Compound, Space group, Theory, Volume of the conventional unit cell [Å³], Number of atoms in the cell, Volume per atom [Å³]
ordered W₀.₅Mo₀.₅S₂, "C2/m, #12", PBE+D3(BJ), 416.3, 24, 17.35